Calculated properties

DFT (r2SCAN) predicts that Mg2Sn2SbPAs2 (space group P1, no. 1) has a unit-cell volume of 456.0 Å³ and a number of formula units Z of 2.